ordered TiFeCoIn0.5Ga0.5 [No. 115] by r2SCAN meta-GGA => V_zz(Fe) -2.27 ×10²¹ V/m², iron electric field gradient (EFG) asymmetry parameter 0.85, V_zz(Co) -0.93 ×10²¹ V/m², cobalt electric field gradient (EFG) asymmetry parameter 0.95, absolute value of the nuclear quadrupole coupling constant of cobalt 9.45 MHz, highest ν_NQR(Co) 1.83 MHz
Ag2GaGeS4 [No. 82] by r2SCAN meta-GGA => V_zz(Ga) 0.15 ×10²¹ V/m², gallium electric field gradient (EFG) asymmetry parameter 0.00, absolute value of the nuclear quadrupole coupling constant of gallium 0.610 MHz, highest ν_NQR(Ga) 0.305 MHz, V_zz(Ge) -0.76 ×10²¹ V/m², germanium electric field gradient (EFG) asymmetry parameter 0.00
Ca3EuZr4O12 [Pm] by r2SCAN meta-GGA => V_zz(Eu) -10.2 ×10²¹ V/m², europium electric field gradient (EFG) asymmetry parameter 0.08, absolute value of the nuclear quadrupole coupling constant of europium 223 MHz, highest ν_NQR(Eu) 66.7 MHz
Mg2AlCr3S8 [R-3m] by r2SCAN meta-GGA => V_zz(Mg) 0.126 ×10²¹ V/m², magnesium electric field gradient (EFG) asymmetry parameter 0.00, absolute value of the nuclear quadrupole coupling constant of magnesium 0.604 MHz, highest ν_NQR(Mg) 0.181 MHz, V_zz(Al) -0.31 ×10²¹ V/m², aluminum electric field gradient (EFG) asymmetry parameter 0.00
Ca3Y3AgS8 [R-3m] by r2SCAN meta-GGA => V_zz(Y) 5.37 ×10²¹ V/m², yttrium electric field gradient (EFG) asymmetry parameter 0.16
MgRhSi3 [No. 44] by r2SCAN meta-GGA => V_zz(Mg) 1.62 ×10²¹ V/m², magnesium electric field gradient (EFG) asymmetry parameter 0.41, absolute value of the nuclear quadrupole coupling constant of magnesium 7.79 MHz, highest ν_NQR(Mg) 2.27 MHz, V_zz(Rh) -8.49 ×10²¹ V/m², rhodium electric field gradient (EFG) asymmetry parameter 0.69
ordered YTe0.2Se0.8 [No. 12] by r2SCAN+rVV10 => V_zz(Te) 3.22 ×10²¹ V/m², tellurium electric field gradient (EFG) asymmetry parameter 0.43
Br4Cl2MoTl2 [No. 12] by r2SCAN+U+rVV10 => V_zz(Tl) 1.19 ×10²¹ V/m², thallium electric field gradient (EFG) asymmetry parameter 0.99, V_zz(Mo) -10.8 ×10²¹ V/m², molybdenum electric field gradient (EFG) asymmetry parameter 0.52, absolute value of the nuclear quadrupole coupling constant of molybdenum 5.72 MHz, highest ν_NQR(Mo) 1.64 MHz